Ag2HgGeTeS3 (space group Cm), holes | r2SCAN+SOC (remark: The undoped crystal's own electrons and holes change the coefficient by 10 μV/K or more up to 10¹⁸ per cm³ at 300 K, up to 10¹⁹ at 600 K and up to 10²⁰ at 900 K, and the second set's often at heavier doping and lower temperature too. Those values, of which some even have their sign reversed, hang on the gap, and on giving electrons and holes the same relaxation time. r2SCAN usually makes a gap too narrow. HSE06 gives these bands a gap of 0.80 eV) | peak thermoelectric power factor per relaxation time at 300 K: 15 ×10¹⁰ W/(m K² s) | peak thermoelectric power factor per relaxation time at 600 K: 31 ×10¹⁰ W/(m K² s) | peak thermoelectric power factor per relaxation time at 900 K: 42 ×10¹⁰ W/(m K² s)
SrMgS2O8 (space group No. 148), electrons as charge carriers | HSE06+SOC | (PF/τ)_max (900 K, abs(S) ≥ 100 μV/K): 15 ×10¹⁰ W/(m K² s)